Simulation summary

- Sc6PSe3S2 (C2/m): DFT (r2SCAN) interband contribution to ε2 at 0.5 eV 43, interband contribution to ε2 at 0.75 eV 17, interband contribution to ε2 at 1 eV 8.0, interband contribution to ε2 at 1.25 eV 17, interband contribution to ε2 at 1.5 eV 12, interband contribution to ε2 at 2 eV 4.7
- Au2GaBi (Pmmn): DFT (r2SCAN) bulk elastic modulus 87 GPa
- calcium rhodium iridium nitride Ca2RhIrN2 (Pmmm): DFT (r2SCAN) width of the hyperbolic frequency range 0.21 eV, absorptive part ε2 of the interband dielectric function averaged from 800 to 2500 nm 18
- Hf-Fe-Cu compound Hf4Fe3Cu (P4/mmm): DFT (r2SCAN) interband contribution to ε2 at 3 eV 17, interband contribution to ε2 at 5 eV 11
- Hf-Mn-Ni compound Hf2Mn3Ni (P6_3/mmc): DFT (r2SCAN) maximum local magnetic moment 3.16 μ_B, magnetization 0.99 T, absolute DOS spin polarization at EF 53 %, energetic preference for ferromagnetism over the lowest-lying alternative ordering 13 meV per magnetic atom
- Ti5TaIn4 (P4/mmm): DFT (PBEsol) DOS near EF (about ±0.2 eV) 0.995 states/eV per atom, shear modulus (VRH average) 47.29 GPa, Young's modulus (Voigt–Reuss–Hill average) 124.7 GPa, elastic stiffness constant C11 198.2 GPa, elastic stiffness constant C12 41.31 GPa, elastic stiffness constant C13 97.77 GPa
- AcOCl (P4/nmm), at 600 K: DFT (r2SCAN) frequency at 50% cumulative lattice thermal conductivity 66 cm⁻¹, frequency at 90% cumulative lattice thermal conductivity 340 cm⁻¹
- Zr-In compound Zr3In (P6_3/mmc), (10-10) facet, 10.8 Å film: r2SCAN+D3(BJ)-ATM work function Φ 3.3 eV
- bismuth ruthenium telluride BiRuTe (P2_1/c), conduction electrons: HSE06+SOC Seebeck coefficient α for a doping density of 1e+18/cm³ at 900 K -36 μV/K, Seebeck coefficient α for a doping density of 1e+19/cm³ at 900 K -467 μV/K, Seebeck coefficient α for a doping density of 1e+20/cm³ at 900 K -345 μV/K, Seebeck coefficient α for a doping density of 1e+21/cm³ at 900 K -181 μV/K
- CdSiAsP (I2_12_12_1), 1 + 1 superlattice: SevenNet-l3i5+D3(BJ) (machine-learned potential) volume per atom 22 Å³ per atom
- spinel MgSc2Se4, conduction electrons: HSE06+SOC Seebeck coefficient α for a doping density of 1e+18/cm³ at 900 K -569 μV/K, Seebeck coefficient α for a doping density of 1e+19/cm³ at 900 K -373 μV/K, Seebeck coefficient α for a doping density of 1e+20/cm³ at 900 K -202 μV/K, Seebeck coefficient α for a doping density of 1e+21/cm³ at 900 K -109 μV/K
- Ag3GeP7 (P2_1/m), at 300 K: DFT (r2SCAN) κL 2.2 W m⁻¹ K⁻¹, lattice thermal conductivity κ_pure of isotopically pure material 2.2 W m⁻¹ K⁻¹, lattice thermal conductivity at a crystallite size of 100 nm 1.4 W m⁻¹ K⁻¹, phonon thermal diffusivity 1.2 mm²/s, isochoric volumetric heat capacity 1.89 MJ/(m³ K), anharmonic phonon line width in % of frequency (heat-capacity-weighted average) 2.1